Within r²SCAN+rVV10, Gd3Te2Se2 (space group C2/m, monoclinic) is found to have a total DOS at the Fermi energy calculated with SOC of 0.32 per eV per atom. SrAu2Ga2Sn (space group P-3m1, trigonal) was studied in r2SCAN, where its total DOS at the Fermi energy calculated with SOC equals 0.37 per eV per atom.